## VSn2 intermetallic (Fddd)
r2SCAN results
convex hull distance ΔE_hull: 38 meV atom⁻¹
E_coh: 3.78 eV per atom
density of states at the Fermi level: 0.47 per eV per atom
bare Sommerfeld coefficient: 3.33 mJ/(mol K²)
calculated density: 7.71 g/cm3
formation enthalpy with spin-orbit coupling: -0.045 eV per atom

## EuLu2S3 (P-3m1)
r2SCAN results
convex hull distance ΔE_hull: 5 meV atom⁻¹
E_coh: 5.50 eV per atom
density of states at the Fermi level: 0.35 per eV per atom
bare Sommerfeld coefficient: 4.92 mJ/(mol K²)
calculated density: 7.90 g/cm3

## IrRhZnAl (P-43m)
PBEsol+DMFT results
remark: doubtful: the k-mesh, or the interpolation on it, may be too coarse
electronic specific heat coefficient: 2.384 mJ/(mol K²)

## TaNi2Pd intermetallic (Pmmn)
PBEsol+DMFT results
electronic specific heat coefficient: 6.180 mJ/(mol K²)

## alpha-rhombohedral elemental boron (B), under 10 GPa
PET-OMAD-S (machine-learned potential) results
lowest q = 0 optical phonon frequency ν_opt (minus sign if imaginary): 510.5 cm^-1
mean linear expansion coefficient α at room temperature: 2.526 ppm/°C
CTE perpendicular to c at room temperature: 1.113 ppm/°C
linear thermal expansivity along c at room temperature: 5.353 ppm/°C
average Grüneisen parameter at room temperature: 0.663
molar heat capacity at constant pressure and 300 K: 10.51 J/(mol K)
measured: B (phase not stated) at ambient pressure: linear thermal expansion coefficient 5 10⁻⁶/K (273 to 373 K), linear thermal expansion coefficient 5 10⁻⁶/K (296 K, boron fibre, density 2.4 g/cm3); B (rhombohedral, R-3m) at ambient pressure: heat capacity 11.09 J/(mol K) (293 K); B (β, R-3m) at ambient pressure: linear thermal expansion coefficient 5 10⁻⁶/K (273 to 373 K), Grüneisen parameter 1 (high-temperature limit, thermal expansion data)

## Zr2Ga (I4/mcm)
r2SCAN results
vibrational entropy at 50 K: 9.0 J/(mol K)
vibrational entropy at 100 K: 34.5 J/(mol K)
vibrational entropy at 200 K: 76.5 J/(mol K)
vibrational entropy at 298 K: 104.4 J/(mol K)
vibrational entropy at 600 K: 155.4 J/(mol K)
vibrational entropy at 1000 K: 193.5 J/(mol K)

## tin vanadium rhenium sulfide Sn2VReS8 (Imm2)
PBEsol+DMFT results
electronic specific heat coefficient: 5.04 mJ/(mol K²)

## HfZr2Ir3 intermetallic (Immm)
r2SCAN results
convex hull distance ΔE_hull: 0.0 meV atom⁻¹
E_coh: 7.53 eV per atom
density of states at the Fermi level: 0.30 per eV per atom
bare Sommerfeld coefficient: 4.26 mJ/(mol K²)
calculated density: 14.34 g/cm3
formation enthalpy with spin-orbit coupling: -1.006 eV per atom

## titanium indium silicide Ti5In2Si2 (Cmce)
r2SCAN results
convex hull distance ΔE_hull: 96 meV atom⁻¹
E_coh: 4.66 eV per atom
density of states at the Fermi level: 0.75 per eV per atom
bare Sommerfeld coefficient: 15.93 mJ/(mol K²)
calculated density: 5.54 g/cm3

## palladium telluride Pd3Te2 (R32)
r2SCAN results
convex hull distance ΔE_hull: 0.0 meV atom⁻¹
E_coh: 3.77 eV per atom
density of states at the Fermi level: 0.34 per eV per atom
bare Sommerfeld coefficient: 3.95 mJ/(mol K²)
calculated density: 8.86 g/cm3
formation enthalpy with spin-orbit coupling: -0.386 eV per atom
measured: Pd3Te2 (Rh3Te2 type, Cmcm): density 9.87 g/cm³ (X-ray density, X-ray diffraction)

## amorphous Ge50Sb11Se39
r2SCAN+rVV10 results
remark: a learned potential made the glass
vibrational contribution to the entropy at room temperature: 4.79 k_B per atom
zero-point energy: 26.5 meV atom⁻¹

## amorphous Si62B31Al7 oxide
r2SCAN+rVV10 results
remark: a learned potential made the glass
vibrational contribution to the entropy at room temperature: 1.68 k_B per atom
zero-point energy: 111 meV atom⁻¹

## Cr2NiZn (P4/mmm)
PBEsol+DMFT results
electronic specific heat coefficient: 19.092 mJ/(mol K²)

## zirconium ruthenium germanide ZrRuGe (Ima2)
r2SCAN results
convex hull distance ΔE_hull: 0.0 meV atom⁻¹
E_coh: 6.14 eV per atom
density of states at the Fermi level: 0.34 per eV per atom
bare Sommerfeld coefficient: 2.43 mJ/(mol K²)
calculated density: 8.89 g/cm3

## Sc4PtNi2Al intermetallic (R-3m), -0.5% biaxial strain parallel to (0001)
PBEsol+DMFT results
electronic specific heat coefficient: 15.328 mJ/(mol K²)

## yttrium arsenide Y2As (Cmcm)
r2SCAN+rVV10 results
convex hull distance ΔE_hull: 124 meV atom⁻¹
E_coh: 5.01 eV per atom
density of states at the Fermi level: 0.64 per eV per atom
bare Sommerfeld coefficient: 4.56 mJ/(mol K²)
calculated density: 5.49 g/cm3